1. monoclinic BiLa6Te5 in C2/m: r²SCAN+rVV10 mean Bader basin volume (La) 24.9 Å³, mean Bader basin volume (Bi) 45.7 Å³, mean Bader basin volume (Te) 43.0 Å³